DFT results

Q: What does r²SCAN give for Sc12Co6Sn in Im-3?
A: The size of the Co NMR quadrupolar coupling CQ is 64.2 MHz, the highest ν_NQR(Co) is 13.1 MHz and the principal EFG component Vzz at the Sn site is 0.00 ×10²¹ V/m².

Task: estimate the r2SCAN+U result for GaInCuO₄ in No. 160.
Answer: size of the In NMR quadrupolar coupling CQ 196 MHz, highest ν_NQR(In) 32.7 MHz, principal EFG component Vzz at the Ga site -11.0 ×10²¹ V/m², gallium electric field gradient (EFG) asymmetry parameter 0.00, size of the Ga NMR quadrupolar coupling CQ 45.5 MHz and highest ν_NQR(Ga) 22.7 MHz

Q: What does r2SCAN+U give for CoLi₆OF₆ in No. 12?
A: The size of the O NMR quadrupolar coupling CQ is 3.70 MHz and the highest ν_NQR(O) is 1.11 MHz.

Task: estimate the r²SCAN result for MgTiNb in P4/nmm.
Answer: size of the Ti NMR quadrupolar coupling CQ 8.28 MHz, highest ν_NQR(Ti) 1.77 MHz, principal EFG component Vzz at the Nb site 4.58 ×10²¹ V/m², niobium electric field gradient (EFG) asymmetry parameter 0.00, size of the Nb NMR quadrupolar coupling CQ 35.5 MHz and highest ν_NQR(Nb) 5.91 MHz

Q: What does r2SCAN+rVV10 give for NaRb₂GeBr₅ in No. 36?
A: The size of the Ge NMR quadrupolar coupling CQ is 16.5 MHz and the highest ν_NQR(Ge) is 2.66 MHz.

Q: What does r2SCAN+rVV10 give for Bi₃La₃Ca₂ in No. 193?
A: The size of the La NMR quadrupolar coupling CQ is 27.6 MHz, the highest ν_NQR(La) is 5.80 MHz, the principal EFG component Vzz at the Bi site is -21.0 ×10²¹ V/m², the bismuth electric field gradient (EFG) asymmetry parameter is 0.79, the size of the Bi NMR quadrupolar coupling CQ is 214 MHz and the highest ν_NQR(Bi) is 33.8 MHz.

Q: What does r2SCAN+U+rVV10 give for CoCuCsBr₅ in No. 2?
A: The size of the Co NMR quadrupolar coupling CQ is 12.2 MHz and the highest ν_NQR(Co) is 2.57 MHz.

Task: estimate the r²SCAN result for Zr₂Sc₆La in No. 187.
Answer: size of the Zr NMR quadrupolar coupling CQ 37.8 MHz and highest ν_NQR(Zr) 11.3 MHz

Task: estimate the r²SCAN result for Ga₂ZnCa₄ in No. 166.
Answer: size of the Ga NMR quadrupolar coupling CQ 3.75 MHz and highest ν_NQR(Ga) 1.88 MHz

Q: What does r²SCAN give for GaMnTaC in No. 186?
A: The size of the Mn NMR quadrupolar coupling CQ is 3.25 MHz, the highest ν_NQR(Mn) is 0.975 MHz, the principal EFG component Vzz at the Ga site is -11.3 ×10²¹ V/m², the gallium electric field gradient (EFG) asymmetry parameter is 0.00, the size of the Ga NMR quadrupolar coupling CQ is 46.8 MHz and the highest ν_NQR(Ga) is 23.4 MHz.

Q: What does r²SCAN give for GaPdCaGe₂ in No. 119?
A: The size of the Pd NMR quadrupolar coupling CQ is 52.7 MHz, the highest ν_NQR(Pd) is 15.8 MHz, the principal EFG component Vzz at the Ga site is -3.77 ×10²¹ V/m², the gallium electric field gradient (EFG) asymmetry parameter is 0.00, the size of the Ga NMR quadrupolar coupling CQ is 15.6 MHz and the highest ν_NQR(Ga) is 7.79 MHz.

Task: estimate the r²SCAN result for PtMgBiO₆ in No. 102.
Answer: size of the Mg NMR quadrupolar coupling CQ 3.76 MHz and highest ν_NQR(Mg) 1.12 MHz

Q: What does r2SCAN+rVV10 give for C₁₃H₁₆FNO in No. 4?
A: The size of the N NMR quadrupolar coupling CQ is 3.48 MHz, the highest ν_NQR(N) is 2.83 MHz, the principal EFG component Vzz at the F site is 27.3 ×10²¹ V/m² and the fluorine electric field gradient (EFG) asymmetry parameter is 0.18.

Task: estimate the r²SCAN result for Pt₂SrSbAs in No. 129.
Answer: size of the Sb NMR quadrupolar coupling CQ 33.5 MHz, highest ν_NQR(Sb) 10.0 MHz, principal EFG component Vzz at the As site -7.32 ×10²¹ V/m², arsenic electric field gradient (EFG) asymmetry parameter 0.00, size of the As NMR quadrupolar coupling CQ 55.0 MHz and highest ν_NQR(As) 27.5 MHz

Q: What does r²SCAN give for CuPtSr in No. 74?
A: The size of the Cu NMR quadrupolar coupling CQ is 29.7 MHz and the highest ν_NQR(Cu) is 16.3 MHz.

Task: estimate the r²SCAN result for ZnPtZr in No. 63.
Answer: size of the Zn NMR quadrupolar coupling CQ 20.2 MHz and highest ν_NQR(Zn) 5.94 MHz

Task: estimate the r²SCAN result for BaPd2Si in Cmcm.
Answer: size of the Pd NMR quadrupolar coupling CQ 177 MHz, highest ν_NQR(Pd) 51.4 MHz, principal EFG component Vzz at the Si site 1.73 ×10²¹ V/m² and silicon electric field gradient (EFG) asymmetry parameter 0.30

Q: What does r²SCAN give for Ga₄Au₃CuCa₂ in No. 115?
A: The size of the Cu NMR quadrupolar coupling CQ is 5.52 MHz and the highest ν_NQR(Cu) is 2.76 MHz.

Task: estimate the r2SCAN+U+rVV10 result for Mn₂NaRb₃Br₉ in No. 164.
Answer: size of the Mn NMR quadrupolar coupling CQ 4.48 MHz and highest ν_NQR(Mn) 1.34 MHz

Task: estimate the r²SCAN result for InIrZr₂ in No. 123.
Answer: size of the In NMR quadrupolar coupling CQ 254 MHz and highest ν_NQR(In) 42.3 MHz

Q: What does r²SCAN give for InZnMn₄N₂ in No. 187?
A: The size of the In NMR quadrupolar coupling CQ is 271 MHz, the highest ν_NQR(In) is 45.1 MHz, the principal EFG component Vzz at the N site is 0.42 ×10²¹ V/m², the nitrogen electric field gradient (EFG) asymmetry parameter is 0.18, the size of the N NMR quadrupolar coupling CQ is 0.208 MHz and the highest ν_NQR(N) is 0.165 MHz.

Q: What does r²SCAN give for VNi6Al in P4/mmm?
A: The size of the Al NMR quadrupolar coupling CQ is 0.151 MHz and the highest ν_NQR(Al) is 0.045 MHz.

Q: What does r²SCAN give for Rh₃Ti₂Hf₃ in No. 193?
A: The size of the Ti NMR quadrupolar coupling CQ is 14.8 MHz, the highest ν_NQR(Ti) is 3.17 MHz, the principal EFG component Vzz at the Rh site is -2.75 ×10²¹ V/m² and the rhodium electric field gradient (EFG) asymmetry parameter is 0.06.

Q: What does r²SCAN give for Ga₄La₃Ca in No. 123?
A: The size of the Ga NMR quadrupolar coupling CQ is 5.12 MHz and the highest ν_NQR(Ga) is 2.63 MHz.